Calculated properties

MS2 run on Ca6As3BrCl2 [P31m] finished: unit cell volume = 369.3 Å³, number of formula units Z = 1
rev-vdW-DF2 run on YGaN2 [R-3m] finished: cell volume (hexagonal axes) = 146.4 Å³, number of atoms in the cell = 12
rVV10 run on ZrTi₂S₅Se [Cm] finished: cell volume (18 atoms) = 385.5 Å³
PBEsol run on YRu₂P₂ [P4/nmm] finished: unit cell volume (10 atoms) = 155.1 Å³, volume per atom = 15.51 Å³
PBE run on Y₂Cr₃Ge₅ [C2/c] finished: unit cell volume = 708.8 Å³, number of formula units Z = 4
SCAN+rVV10 run on Hf₃Zr₂Se₇Te₃ [P3m1] finished: volume of the unit cell = 403.9 Å³, number of formula units Z = 1
r2SCAN run on SrFe₄Al₈ [I4/mmm] finished: unit cell volume (Z = 2) = 399.1 Å³
SevenNet-0 (machine-learned potential) run on HfIrCu [Cmcm] finished: volume of the conventional unit cell (Z = 4) = 194.2 Å³
LDA run on CsNaAg₂Te₂ [P3̄m1] finished: cell volume = 169.5 Å³, number of formula units Z = 1, volume per atom = 28.25 Å³
r2SCAN+rVV10 run on ThMo₂Ge₂C [P4/mmm] finished: unit cell volume = 98.88 Å³, number of formula units Z = 1
r2SCAN+rVV10 run on HfGeSe [P4/nmm] finished: cell volume (Z = 2) = 111.8 Å³
r2SCAN run on monoclinic Lu2O3 [C2/m] finished: cell volume V (Z = 6) = 385.5 Å³
PBEsol run on NiAs-type CrTe finished: cell volume V = 83.50 Å³, number of atoms in the cell = 4
optB88-vdW run on WMoSi₂C₄ [P3m1] finished: volume of the conventional unit cell = 92.91 Å³, number of formula units Z = 1, volume per atom = 11.61 Å³
PET-OMAD-S (machine-learned potential) run on ZrTiN2 [Pmmn] finished: cell volume = 84.70 Å³, number of formula units Z = 2
SOGGA run on SnPbGe₂CSi₃ [Pm] finished: unit cell volume (8 atoms) = 170.7 Å³
PET-OMat-S (machine-learned potential) run on InGa₃As₄ [I4̄2m] finished: conventional cell volume = 403.4 Å³, number of formula units Z = 2
r2SCAN run on TiNbCrMnNi [P1] finished: volume of the unit cell (Z = 5) = 359.2 Å³, volume per atom = 14.37 Å³
r2SCAN run on ZrNiBe [Pnma] finished: volume of the conventional unit cell (12 atoms) = 162.5 Å³
PBEsol run on PtPd₃Si₄ [R3] finished: unit cell volume (hexagonal axes) = 340.4 Å³, number of formula units Z = 3
r2SCAN run on Ti2AuGa [Cmcm] finished: cell volume = 521.3 Å³, number of formula units Z = 8, volume per atom = 16.29 Å³
MS1 run on HfTiSnO₆ [P312] finished: volume of the conventional unit cell = 103.8 Å³, number of formula units Z = 1, volume per atom = 11.53 Å³
r2SCAN run on Mg₃Ir [P6₃/mmc] finished: unit-cell volume (8 atoms) = 146.6 Å³, volume per atom = 18.32 Å³
optB88-vdW run on LuTlSSe [P-6m2] (remark: doubtful: the cell isn't fully relaxed) finished: unit-cell volume (Z = 2) = 213.8 Å³